hexagonal WC (10-10)/orthorhombic NiSi (111) junction | r²SCAN+rVV10 | work of separation: 3.72 J/m2 | minimum interfacial distance: 1.85 angstrom | contact potential across the interface: 0.914 eV
Rh (111) deposited on WB (112) | r²SCAN+rVV10 (remark: this method failed its lab check) | work of separation: 4.89 J/m2 | metal–substrate work of adhesion W<sub>a</sub> (not exceeding 2σ_metal): 4.89 J/m2 | contact angle θ: 34 deg
Fm-3m HfC(100) on F-43m ZnS(100) | r²SCAN+rVV10 (remark: this method failed a lab check: work of separation) | work of separation: 1.14 J/m2
hexagonal Mg (10-10)/trigonal ZrTe<sub>2</sub> (0001) junction | r²SCAN+rVV10 | work of separation: 0.779 J/m2 | minimum interfacial distance: 2.77 angstrom | contact potential across the interface: -1.29 eV
Os (0001) deposited on quartz-type GeO<sub>2</sub> (0001) | r²SCAN+rVV10 (remark: this method failed a lab check: a work of adhesion's change between two substrates) | work of separation: 0.42 J/m2 | metal–substrate work of adhesion W<sub>a</sub> (not exceeding 2σ_metal): 0.42 J/m2 | contact angle θ: 152 deg
Pnma Cr3C2(001) on Pm-3m MgPd(100) | r²SCAN+rVV10 | work of separation: 3.47 J/m2 | minimum interfacial distance: 2.25 angstrom | contact potential across the interface: 0.12 eV
C2/m GaTe(20-1) on I4/mmm XeF2(101) | r²SCAN+rVV10 | work of separation: 0.24 J/m2 | minimum interfacial distance: 3.21 angstrom | interface dipole potential: -0.27 eV
R-3m Bi2Te3(0001) on P42/mnm TiO2(100) | r²SCAN+rVV10 | work of separation: 0.20 J/m2 | minimum interfacial distance: 3.16 angstrom | interface dipole potential: -0.28 eV
tetragonal Cu<sub>2</sub>CdSnS<sub>4</sub> (001)/cubic ZnS (100) junction | r²SCAN+rVV10 | work of separation: 1.28 J/m2 | minimum interfacial distance: 2.25 angstrom | interface dipole potential: -0.674 eV
tetragonal CuInSe<sub>2</sub> (110)/cubic BaSnO<sub>3</sub> (110) junction | r²SCAN+rVV10 | work of separation: 1.29 J/m2 | minimum interfacial distance: 2.21 angstrom | interface dipole potential: 0.455 eV
orthorhombic Ba<sub>2</sub>ZnBi<sub>2</sub> (011)/orthorhombic MoO<sub>3</sub> (100) junction | r²SCAN+rVV10 | work of separation: 1.63 J/m2 | minimum interfacial distance: 2.05 angstrom | interface dipole potential: -2.62 eV
rhombohedral Pt<sub>3</sub>Te<sub>4</sub> (0001)/orthorhombic SrZnO<sub>2</sub> (001) junction | r²SCAN+rVV10 (remark: this method failed a lab check: work of separation) | work of separation: 0.62 J/m2
Co(0001) on SrHfO3(001) (orthorhombic perovskite structure) | r²SCAN+rVV10 (remark: this method failed a lab check: a work of adhesion's change between two substrates) | work of separation: 1.53 J/m2 | metal–substrate work of adhesion W<sub>a</sub> (not exceeding 2σ_metal): 1.53 J/m2 | contact angle θ: 114 deg
rhombohedral MoS<sub>2</sub> (0001)/hexagonal GaS (0001) junction | r²SCAN+rVV10 | work of separation: 0.268 J/m2 | minimum interfacial distance: 3.44 angstrom | interface dipole potential: 0.0706 eV
monoclinic ScAl<sub>3</sub>N<sub>4</sub> (010) [wurtzite (11-20)]/cubic GaAs (110) junction | r²SCAN+rVV10 | work of separation: 1.08 J/m2 | minimum interfacial distance: 1.91 angstrom | interface dipole potential: -1.31 eV
fcc Al (111)/cubic Pd<sub>16</sub>S<sub>7</sub> (110) junction | r²SCAN+rVV10 | work of separation: 3.28 J/m2 | minimum interfacial distance: 2.33 angstrom | contact potential across the interface: -0.675 eV
rhombohedral Sb<sub>2</sub>TeSe<sub>2</sub> (0001)/cubic GeTe (111) junction | r²SCAN+rVV10 | work of separation: 0.45 J/m2 | minimum interfacial distance: 3.21 angstrom
orthorhombic Cu<sub>3</sub>Sn (001)/cubic BaO (100) junction | r²SCAN+rVV10 (remark: this method failed a lab check: work of separation) | work of separation: 0.67 J/m2
hexagonal NbN (10-10)/orthorhombic Nb<sub>2</sub>C (100) junction, lattice match 4 | r²SCAN+rVV10 | work of separation: 3.80 J/m2 | minimum interfacial distance: 1.99 angstrom | contact potential across the interface: 1.91 eV
cubic TiW (111) [bcc (111)]/α-GaGeTe (0001) junction | r²SCAN+rVV10 (remark: this method failed a lab check: work of separation) | work of separation: 1.78 J/m2
Cmcm YSi(010) on Pm-3m CuAu3(111) | r²SCAN+rVV10 | work of separation: 2.36 J/m2 | minimum interfacial distance: 2.37 angstrom | contact potential across the interface: -2.58 eV
cubic TbNiSb (110)/tetragonal CuGaS<sub>2</sub> (110) junction | r²SCAN+rVV10 | work of separation: 1.42 J/m2 | minimum interfacial distance: 2.26 angstrom | interface dipole potential: -1.38 eV
cubic BaSe (100)/cubic GaP (100) junction | r²SCAN+rVV10 | work of separation: 0.662 J/m2 | minimum interfacial distance: 2.48 angstrom | interface dipole potential: -1.80 eV
Fm-3m TaC(100) on P63mc BeO(10-10), fit 2 | r²SCAN+rVV10 (remark: this method failed a lab check: work of separation) | work of separation: 0.774 J/m2
two-layer AcTe<sub>3</sub> slab | r²SCAN+rVV10 (remark: this method failed a lab check: work of separation) | work of separation: 0.339 J/m2
Re (0001) deposited on Mo-terminated Mo<sub>3</sub>Si (110) | r²SCAN+rVV10 | work of separation: 5.03 J/m2 | metal–substrate work of adhesion W<sub>a</sub> (not exceeding 2σ_metal): 5.03 J/m2 | contact angle θ: 55 deg | interfacial separation: 1.87 angstrom
cubic Li<sub>2</sub>S (110)/tetragonal SnO<sub>2</sub> (110) junction, lattice match 2 | r²SCAN+rVV10 | work of separation: 0.952 J/m2 | minimum interfacial distance: 1.87 angstrom | interface dipole potential: -1.46 eV
rock-salt TbAs (100)/orthorhombic Ir<sub>3</sub>Si<sub>4</sub> (100) junction | r²SCAN+rVV10 | work of separation: 1.52 J/m2 | minimum interfacial distance: 2.51 angstrom | contact potential across the interface: -0.764 eV
hexagonal Hf<sub>5</sub>Ge<sub>3</sub> (10-10)/rutile IrO<sub>2</sub> (100) junction | r²SCAN+rVV10 | work of separation: 5.87 J/m2 | minimum interfacial distance: 2.03 angstrom | contact potential across the interface: -2.38 eV
film of AlInN2(010) [wurtzite (10-10)] on LaCrO3(110) | r²SCAN+rVV10 | work of separation: 1.82 J/m2 | minimum interfacial distance: 2.13 angstrom | interface dipole potential: 1.08 eV
trigonal CaMg<sub>2</sub>Sb<sub>2</sub> (0001)/cubic GaAs (111)A junction, lattice match 2 | r²SCAN+rVV10 | work of separation: 0.932 J/m2 | minimum interfacial distance: 2.73 angstrom | interface dipole potential: -0.767 eV
monoclinic Ga<sub>2</sub>Se<sub>3</sub> (010)/half-Heusler DyNiSb (110) junction | r²SCAN+rVV10 | work of separation: 1.37 J/m2 | minimum interfacial distance: 2.21 angstrom | interface dipole potential: 0.853 eV